Calculated properties

With r2SCAN, we obtain for Ga2AlP2As (space group I4/mmm) a unit cell volume of 206.8 Å³, a number of atoms in the cell of 12 and a volume per atom of 17.23 Å³.
With r2SCAN, we obtain for strontium magnesium niobium oxide (Sr$_{2}$MgNbO$_{6}$) (space group C2/m) a volume of the conventional unit cell of 255.8 Å³, a number of atoms in the cell of 20 and a volume per atom of 12.79 Å³.